Computed values

We ran LDA on B6N5Sb (P-62m) and found that its unit cell volume is 126.2 Å³ and its number of formula units Z is 1.
When VMo (Fd-3m) is calculated with r2SCAN, the conventional cell volume (16 atoms) is 231.0 Å³.
When DyCuPb (P4222) is calculated with PBEsol, the unit cell volume is 295.0 Å³, the number of atoms in the cell is 12 and the volume per atom is 24.59 Å³.
When Ca2BiBr (R-3m) is calculated with r2SCAN, the unit cell volume (hexagonal axes) is 396.1 Å³ and the number of atoms in the cell is 12.
When VMo2O6 (P42/mnm) is calculated with r2SCAN, the unit cell volume is 191.0 Å³ and the number of formula units Z is 2.
We ran r2SCAN on GdPtGa (Pnma) and found that its volume of the conventional unit cell is 237.7 Å³ and its number of formula units Z is 4.
We ran MACE-MPA-0 (machine-learned potential) on ZrN (P-6m2) and found that its conventional cell volume is 24.83 Å³ and its number of atoms in the cell is 2.
When FeTcO4 (C2/m) is calculated with r2SCAN+U, the volume of the conventional unit cell is 252.2 Å³ and the number of atoms in the cell is 24.
When ordered Cd0.5Zn0.5O (R-3m) is calculated with r2SCAN, the cell volume V (hexagonal axes) is 135.7 Å³ and the number of atoms in the cell is 12.
When Sc4Ag2NiAl (R-3m) is calculated with r2SCAN, the volume of the unit cell (hexagonal axes) is 450.2 Å³ and the number of formula units Z is 3.
We ran r2SCAN on CaCoIn2 (Cmcm) and found that its unit cell volume (Z = 4) is 354.7 Å³ and its volume per atom is 22.17 Å³.
We ran r2SCAN on CaNi2Pd (R-3m) and found that its unit cell volume (hexagonal axes, Z = 9) is 560.5 Å³ and its volume per atom is 15.57 Å³.
When Sn2SiGeO8 (Pm) is calculated with rigid-ion Morse (force field), the cell volume (12 atoms) is 124.5 Å³.
We ran r2SCAN on SrBaZr2O6 (P4/mmm) and found that its unit cell volume (10 atoms) is 145.6 Å³.
When CsRbC2O4 (P21/c) is calculated with r2SCAN+rVV10, the unit cell volume is 566.4 Å³, the number of atoms in the cell is 32 and the volume per atom is 17.70 Å³.
When SrBiO3 (R-3) is calculated with HSE06, the unit-cell volume (hexagonal axes, Z = 6) is 468.8 Å³.
When Rb2Y2SnO6 (C2/m) is calculated with r2SCAN, the unit-cell volume is 390.3 Å³ and the number of formula units Z is 2.
When BaInGeH (P-3m1) is calculated with r2SCAN+rVV10, the unit cell volume (Z = 2) is 189.1 Å³.
We ran PBE on LaPb3 (Pm-3m) and found that its conventional cell volume is 123.2 Å³, its number of atoms in the cell is 4 and its volume per atom is 30.81 Å³.
When CuSeCl7 (P1) is calculated with r2SCAN+rVV10, the volume of the unit cell (9 atoms) is 226.2 Å³.
When NaSr6O6F (R-3) is calculated with PBEsol, the unit-cell volume (hexagonal axes, 42 atoms) is 697.6 Å³.
When Li4Y3Mg3Si4 (Immm) is calculated with PBE, the unit cell volume is 558.6 Å³, the number of formula units Z is 2 and the volume per atom is 19.95 Å³.
When Zn5SeTe4 (I-4) is calculated with Stillinger-Weber (force field), the conventional cell volume is 543.3 Å³ and the number of formula units Z is 2.
We ran PBEsol on TaNbCo4Al2 (P4/mmm) and found that its cell volume (8 atoms) is 102.1 Å³.